DFT results

An oxygen divacancy in sapphire (Al₂O₃) was studied in DFT-r2SCAN, where its metastable transition level (+4/+3) above E_v equals 2.36 eV and its metastable triple donor level (+3/+2) above E_v equals 1.91 eV.
A Be-on-Al substitution paired with a Be-on-Al substitution in w-AlN was studied in DFT-r2SCAN (remark: the host may rearrange around Be_Al–Be_Al(+1)), where its metastable donor level (+1/0) above E_v equals -0.02 eV.
Within DFT-HSE06, a S-on-O substitution paired with a Zn vacancy in wurtzite ZnO (space group P6₃mc, No. 186) (remark: S_O–v_Zn can rearrange into a lower defect) is found to have a metastable double donor level (+2/+1) above E_v of 0.32 eV, a metastable double donor level (+2/+1) below E_c of 2.21 eV, a metastable acceptor level (0/−1) above E_v of 1.88 eV, a metastable acceptor level (0/−1) below E_c of 0.65 eV, a metastable double acceptor level (−1/−2) above E_v of 1.48 eV and a metastable double acceptor level (−1/−2) below E_c of 1.05 eV.
Within DFT-HSE06, a Si-on-Al substitution paired with a Si-on-Al substitution in zincblende AlAs is found to have a metastable double donor level (+2/+1) above E_v of 1.74 eV, a metastable double donor level (+2/+1) below E_c of 0.35 eV, a metastable donor level (+1/0) above E_v of 1.65 eV and a metastable donor level (+1/0) below E_c of 0.45 eV.
Within DFT-HSE06, C on O's site next to Hf on In's site in bixbyite In2O3 (space group Ia-3) is found to have a metastable transition level (+4/+3) above E_v of 1.98 eV, a metastable transition level (+4/+3) below E_c of 0.62 eV, a metastable donor level (+1/0) above E_v of 2.40 eV and a metastable donor level (+1/0) below E_c of 0.20 eV.
F on O's site next to N on O's site in anatase TiO2 (space group I41/amd) was studied in DFT-HSE06 (remark: F_O–N_O(+6) has rearranged away from the named sites; F_O–N_O(+6) may not be converged), where its metastable transition level (+7/+6) above E_v equals 0.36 eV, its metastable transition level (+7/+6) below E_c equals 3.29 eV, its metastable transition level (+6/+5) above E_v equals 2.21 eV and its metastable transition level (+6/+5) below E_c equals 1.44 eV.
Within DFT-r2SCAN, an As-on-Si substitution paired with F at an interstitial site in zincblende SiGe (an ordered alloy) (remark: As_Si–F_i(+2) can rearrange into a lower defect) is found to have a metastable double donor level (+2/+1) above E_v of 0.14 eV.
An O-on-C substitution paired with a C vacancy in 4H-SiC was studied in DFT-HSE06, where its metastable transition level (+4/+3) above E_v equals 0.28 eV, its metastable transition level (+4/+3) below E_c equals 2.86 eV, its metastable triple donor level (+3/+2) above E_v equals 0.26 eV and its metastable triple donor level (+3/+2) below E_c equals 2.88 eV.
An O-on-P substitution paired with H at an interstitial site in cubic InP (space group F4̄3m, No. 216) was studied in DFT-HSE06 (remark: O_P–H_i(0) has rearranged away from the named sites), where its metastable donor level (+1/0) above E_v equals 0.75 eV and its metastable donor level (+1/0) below E_c equals 0.61 eV.
A C-on-O substitution paired with H at an interstitial site in baddeleyite-type HfO₂ was studied in DFT-HSE06, where its metastable transition level (+4/+3) above E_v equals 1.51 eV, its metastable transition level (+4/+3) below E_c equals 4.18 eV, its metastable triple donor level (+3/+2) above E_v equals 2.64 eV, its metastable triple donor level (+3/+2) below E_c equals 3.04 eV, its metastable double donor level (+2/+1) above E_v equals 2.44 eV and its metastable double donor level (+2/+1) below E_c equals 3.25 eV.
Within DFT-HSE06, a tellurium divacancy in zincblende CdTe (space group F4̄3m, No. 216) is found to have a metastable transition level (+4/+3) above E_v of 0.63 eV, a metastable transition level (+4/+3) below E_c of 0.89 eV, a metastable triple donor level (+3/+2) above E_v of 0.10 eV, a metastable triple donor level (+3/+2) below E_c of 1.41 eV, a metastable double donor level (+2/+1) above E_v of 1.39 eV and a metastable double donor level (+2/+1) below E_c of 0.12 eV.